DFT results

CoPd₂Ni₃ [Amm2, No. 38] by GGA-PBE -> unit cell volume 149.9 Å³, number of atoms in the cell 12
MgZn₃SSe₃ [Pmm2, No. 25] by r2SCAN meta-GGA -> unit-cell volume (8 atoms) 181.8 Å³
Cd₆Si₂NF [Fm3̄m, No. 225] by PET-MAD-S 1.6 (machine-learned potential) -> conventional cell volume 773.7 Å³, number of atoms in the cell 40, volume per atom 19.34 Å³
W₁₂HgC₁₁ [P6̄m2, No. 187] by r2SCAN meta-GGA -> volume of the unit cell (24 atoms) 265.0 Å³, volume per atom 11.04 Å³
ZnCoO₂ [Pmmm, No. 47] by PET-OMat-S (machine-learned potential) (remark: doubtful) -> volume of the unit cell 40.26 Å³, number of atoms in the cell 4
Li₇P [Fm3̄m, No. 225] by PET-MAD-S 1.6 (machine-learned potential) -> volume of the conventional unit cell (32 atoms) 542.2 Å³
AsZrN₂Cl [I4̄m2, No. 119] by r2SCAN meta-GGA -> unit-cell volume (10 atoms) 165.5 Å³
SrMg₆In₂ [P4/mmm, No. 123] by vdW-DF3-opt2 -> conventional cell volume (Z = 1) 230.5 Å³
Ge₃Cl₂Br₄ [P3̄m1, No. 164] by DFT-LDA -> volume of the conventional unit cell (9 atoms) 237.6 Å³
Ba2GaSe [Cmcm] by r2SCAN meta-GGA -> conventional cell volume (Z = 4) 594.0 Å³
MnAlIrO₆ [P3̄1c, No. 163] by r2SCAN+U -> volume of the conventional unit cell (Z = 2) 171.7 Å³
wurtzite LiF [P6₃mc, No. 186] by vdW-DF-cx -> conventional cell volume (4 atoms) 42.75 Å³
WRu2Ni [I4/mmm] by GGA-PBEsol -> unit cell volume (8 atoms) 106.0 Å³
B₆P₂AsSb₃ [P3m1, No. 156] by HSE06 hybrid DFT -> cell volume 180.4 Å³, number of atoms in the cell 12
Ca₂HBr₂F [P4₂/nmc, No. 137] by r2SCAN+rVV10 -> unit cell volume (12 atoms) 234.8 Å³, volume per atom 19.57 Å³
TeS₇ [P2₁2₁2₁, No. 19] by r2SCAN+rVV10 -> unit cell volume (32 atoms) 892.8 Å³